First-principles data

ordered ZnS$_{0.4}$Se$_{0.2}$Te$_{0.4}$ (Imm2) / LDA / unit cell volume (20 atoms) 451.3 Å³
Sb$_3$Te$_2$Se$_2$ (C2/m) / PBEsol / volume of the unit cell (14 atoms) 418.7 Å³